Simulation summary

tetragonal BaPbHf2O6 in P4/mmm, tetragonal by PET-OMAD-S (machine-learned potential) => conventional cell volume (Z = 1) 141.0 Å³
tetragonal AgIn3Sb2Te2 in P-4m2, tetragonal by PET-MAD-S 1.6 (machine-learned potential) => conventional cell volume 276.2 Å³, number of formula units Z 1
rhombohedral Sm2Zn6As7 in R-3m, rhombohedral by r2SCAN meta-GGA => conventional cell volume (hexagonal axes) 1005 Å³, number of formula units Z 3, volume per atom 22.34 Å³
rock-salt CsCl in Fm-3m by DFT (PBE) => conventional cell volume 352.5 Å³, number of formula units Z 4, volume per atom 44.06 Å³
half-Heusler LiZnAs by revPBE => conventional cell volume 219.1 Å³, number of atoms in the cell 12
HfTiAs in I4/mmm by r2SCAN meta-GGA => conventional cell volume (12 atoms) 206.9 Å³
triclinic VSb4O12 in P1, triclinic by r2SCAN+U => conventional cell volume (17 atoms) 204.0 Å³
monoclinic Sr5MgSe4S2 in C2/m, monoclinic by PET-MAD-S 1.6 (machine-learned potential) => conventional cell volume (24 atoms) 673.6 Å³
tetragonal Ac4O5Te in I-4, tetragonal by r2SCAN meta-GGA => conventional cell volume (Z = 2) 444.4 Å³
monoclinic ordered In0.5Al0.5N in Cm, monoclinic by DFT (PBEsol) => conventional cell volume (16 atoms) 204.8 Å³, volume per atom 12.80 Å³
monoclinic K3SmTb2O6 in C2/m, monoclinic by r2SCAN meta-GGA => conventional cell volume (24 atoms) 396.2 Å³, volume per atom 16.51 Å³
Sc2S3 in Fddd by DFT (PBEsol) => conventional cell volume (Z = 16) 1642 Å³
rhombohedral GaTe in R3m, rhombohedral by DFT-LDA => conventional cell volume (hexagonal axes, Z = 6) 344.8 Å³
rhombohedral Sc4InN5 in R-3m, rhombohedral by r2SCAN meta-GGA => conventional cell volume (hexagonal axes) 348.9 Å³, number of formula units Z 3
tetragonal ordered AlP0.5As0.5 in P-4m2, tetragonal by PET-OMAD-S (machine-learned potential) => conventional cell volume 86.51 Å³, number of atoms in the cell 4
orthorhombic InGa3Sb3As in Amm2, orthorhombic by MACE-MPA-0 (machine-learned potential) => conventional cell volume 480.8 Å³, number of formula units Z 2
monoclinic Ge3STe2 in Cm, monoclinic by DFT (PBEsol) => conventional cell volume (Z = 2) 284.8 Å³
orthorhombic RuCo6Rh2 in Immm, orthorhombic by MACE-MPA-0 (machine-learned potential) => conventional cell volume (18 atoms) 220.0 Å³, volume per atom 12.22 Å³
hexagonal antiperovskite Cs3AuO in P6_3/mmc, hexagonal by DFT (PBE) => conventional cell volume (Z = 2) 408.8 Å³
ZrSi3C4 in R3m by DFT (PBEsol) => conventional cell volume (hexagonal axes, Z = 3) 280.7 Å³
cubic HfPd4Au in F-43m, cubic by HSE06 hybrid DFT => conventional cell volume 393.8 Å³, number of atoms in the cell 24
orthorhombic BC2N in Pmm2, orthorhombic by DFT (PBEsol) => conventional cell volume (Z = 1) 23.32 Å³, volume per atom 5.830 Å³
tetragonal Eu4Sb2O in I4/mmm, tetragonal by HSE06 hybrid DFT => conventional cell volume (14 atoms) 415.6 Å³
tetragonal Mg3In5 in I4/mmm, tetragonal by r2SCAN meta-GGA => conventional cell volume (Z = 2) 376.5 Å³